First-principles data

1. GaSe, doped with 10^17.55 cm⁻³ Cd, grown at 800 °C with anion share 1: our DFT code (r2SCAN) log₁₀ of the valence-band hole concentration in cm⁻³ 17.14, log₁₀ of the concentration of compensating charges in cm⁻³ 13.44, log₁₀(solubility/cm⁻³) 17.68, thermodynamic supersaturation -0.0464 eV
2. 4H-SiC, doped with 10^18.8 cm⁻³ Al, grown at 2200 °C with anion share 1: VASP (PBEsol with hybrid band edges) log₁₀ of the valence-band hole concentration in cm⁻³ 16.46, log₁₀ of the concentration of compensating charges in cm⁻³ 15.35, thermodynamic supersaturation -1.26 eV
3. Li-doped SnS (10^18.82 cm⁻³) grown at 350 °C with an anion share of 1: HSE (33% exact exchange) defect energies in mass action log₁₀ of the valence-band hole concentration in cm⁻³ 18.84, log₁₀ of the concentration of compensating charges in cm⁻³ 12.51, thermodynamic supersaturation -0.176 eV
4. GaAs, doped with 10^19.8 cm⁻³ Zn, grown at 695 °C with anion share 0.9: VASP (PBEsol with hybrid band edges) log₁₀ of the valence-band hole concentration in cm⁻³ 19.77, EA − EV 0.0223 eV, thermodynamic supersaturation -0.0247 eV
5. Ta-doped WSe2 (10^20.6 cm⁻³) grown at 950 °C with an anion share of 0.8: VASP (PBEsol) log₁₀ of the valence-band hole concentration in cm⁻³ 20.60, EA − EV 0.0789 eV, thermodynamic supersaturation -0.232 eV
6. GaSb, doped with 10^18.8 cm⁻³ Zn, grown at 400 °C with anion share 0.6: our DFT code (r2SCAN) log₁₀ of the valence-band hole concentration in cm⁻³ 18.80, log₁₀(solubility/cm⁻³) 20.58, thermodynamic supersaturation -0.705 eV
7. Nb-doped WS2 (10^20.7 cm⁻³) grown at 650 °C with an anion share of 0.3: VASP (PBEsol) log₁₀ of the valence-band hole concentration in cm⁻³ 20.70, EA − EV 0.110 eV, thermodynamic supersaturation 0.262 eV